DFT results

Formula & Symmetry & Case & Method & Result \\
\hline
monoclinic Ca$_{3}$Ni$_{2}$Si$_{4}$O$_{14}$ & C2/c & - & r2SCAN+U shifted to the HSE06 gap & refractive index at 589 nm nearly normal to the bc plane 1.84; refractive index along the b axis at 589 nm 1.88; refractive index at 589 nm at 6° to the c axis 1.97 \\
trigonal intermetallic Ba$_{6}$PtAg & P$\bar{3}$1c & - & r2SCAN meta-GGA & logarithmic derivative of the magnetic moment with respect to volume -0.12; bulk modulus B 12.5 GPa \\
LaFeTeO6 & P-31c & - & r2SCAN+U & one-dimensional r.m.s. amplitude of vibration of lanthanum atoms at 298 K 0.081 Å; one-dimensional r.m.s. amplitude of vibration of iron atoms at 298 K 0.074 Å; one-dimensional r.m.s. amplitude of vibration of tellurium atoms at 298 K 0.062 Å; one-dimensional r.m.s. amplitude of vibration of oxygen atoms at 298 K 0.089 Å \\
tetragonal francium protactinium fluoride (Fr$_{3}$PaF$_{8}$) & I4/mmm & - & r2SCAN meta-GGA & volume per atom 23.5 A^3/atom \\
monoclinic Ge$_{3}$As$_{2}$P & C2/m & - & r2SCAN meta-GGA & formation energy per atom -0.05 eV per atom \\
monoclinic palladium gold tin antimonide (PdAu$_{2}$Sn$_{2}$Sb$_{2}$) & C2/m & - & HSE06 hybrid DFT & calculated band gap 0.00 eV \\
rhombohedral intermetallic Ru$_{2}$RhNi$_{2}$Ti$_{5}$ & R$\bar{3}$m & - & r2SCAN-L & D(E) averaged from about 0.2 eV below to about 0.2 eV above E$_{F}$ 0.936 states/eV per atom \\
monoclinic C$_{8}$H$_{4}$O$_{4}$Sn & C2 & free carriers (electrons) & r2SCAN+SOC & maximum PF/τ at 300 K 7.4 ×10¹⁰ W/(m K² s); maximum PF/τ at 600 K 12 ×10¹⁰ W/(m K² s); maximum PF/τ at 900 K 14 ×10¹⁰ W/(m K² s) \\